* PbZn$_{6}$Pd$_{7}$F$_{42}$ (space group P1): r2SCAN0 cell volume (Z = 1) 692.2 Å³
* Rb$_{2}$HgF$_{6}$ (space group Fm$\bar{3}$m): LDA volume of the unit cell (Z = 4) 570.4 Å³